cubic RbMgF3 by HSE06 -> total spin moment 0.00 μB per formula unit
Na6TaNbSe8 (Pm) by HSE06 -> total spin moment 0.00 μB per formula unit
Co4SiV (Pmc21) by PBE (remark: another spin order may be lower) -> total spin moment 1.13 μB per formula unit
RbInO2 (R-3m) by r²SCAN -> total spin moment 0.00 μB per formula unit